Within r²SCAN, Ir2Ge5 (space group C2/c) is found to have an energy above hull (E_hull) of 80 meV atom⁻¹, a cohesion energy of 4.95 eV/atom, a DOS at EF of 0.31 per eV per atom, a bare electronic specific heat coefficient γ of 5.18 mJ/(mol K²), a D_calc of 10.5 g cm⁻³ and an energy of formation including the spin-orbit interaction of -0.140 eV/atom. Within r²SCAN, Ca5MgGa6 (space group Immm) is found to have an energy above hull (E_hull) of 78 meV atom⁻¹, a cohesion energy of 2.87 eV/atom, a DOS at EF of 0.31 per eV per atom, a bare electronic specific heat coefficient γ of 8.8 mJ/(mol K²) and a D_calc of 3.84 g cm⁻³. Within r²SCAN, EuFe4P12 (space group Im-3) is found to have an energy above hull (E_hull) of 0.0 meV atom⁻¹, a cohesion energy of 4.14 eV/atom, a DOS at EF of 0.22 per eV per atom, a bare electronic specific heat coefficient γ of 9.0 mJ/(mol K²) and a D_calc of 5.25 g cm⁻³. Within r²SCAN, Sr₅Mg₁₉Si₁₂ (space group P-62m) is found to have an energy above hull (E_hull) of 0.0 meV atom⁻¹, a cohesion energy of 3.03 eV/atom, a DOS at EF of 0.06 per eV per atom, a bare electronic specific heat coefficient γ of 4.7 mJ/(mol K²) and a D_calc of 2.57 g cm⁻³. Within r²SCAN, MgAg2Zn6 (space group Immm) is found to have an energy above hull (E_hull) of 64 meV atom⁻¹, a cohesion energy of 1.83 eV/atom, a DOS at EF of 0.27 per eV per atom, a bare electronic specific heat coefficient γ of 5.76 mJ/(mol K²) and a D_calc of 7.33 g cm⁻³. Within r²SCAN, Ta2Nb4Mo (space group P-1) is found to have an energy above hull (E_hull) of 37 meV atom⁻¹, a cohesion energy of 6.78 eV/atom, a DOS at EF of 1.16 per eV per atom, a bare electronic specific heat coefficient γ of 19.11 mJ/(mol K²), a D_calc of 11.16 g cm⁻³ and an energy of formation including the spin-orbit interaction of -0.032 eV/atom. Within r²SCAN, BaRhZn₃ (space group C2/m) is found to have an energy above hull (E_hull) of 57 meV atom⁻¹, a cohesion energy of 2.72 eV/atom, a DOS at EF of 0.51 per eV per atom, a bare electronic specific heat coefficient γ of 5.95 mJ/(mol K²) and a D_calc of 6.64 g cm⁻³. Within r²SCAN, Sr₂Rh₄Bi₃ (space group Cmce) is found to have an energy above hull (E_hull) of 78 meV atom⁻¹, a cohesion energy of 4.00 eV/atom, a DOS at EF of 0.65 per eV per atom, a bare electronic specific heat coefficient γ of 13.77 mJ/(mol K²), a D_calc of 10.08 g cm⁻³ and an energy of formation including the spin-orbit interaction of -0.373 eV/atom.